Within r2SCAN, Y2ScRu5B2 (P4/mbm, #127) is found to have a states at the Fermi level of 0.82 per eV per atom.

Within r2SCAN, LaY3Co (C2/m, #12) is found to have a states at the Fermi level of 0.82 per eV per atom.

Within r2SCAN, LaPt3As (I4mm, #107) is found to have a states at the Fermi level of 0.47 per eV per atom.

TmNi4As2 (P42/mnm) was studied in r2SCAN, where its states at the Fermi level equals 0.67 per eV per atom.